compound, space group, case, functional, highest phonon energy [meV]
CuAu-ordered Ga2AsP, P-4m2, electrons, PBEsol on HSE06 bands, 45
B20 PtGa, -, -, PBEsol with spin–orbit coupling, 29